trigonal barium calcium tantalate [P$\bar{3}$m1, no. 164]
functional: r2SCAN meta-GGA
conventional cell volume (15 atoms): 220.6 Å³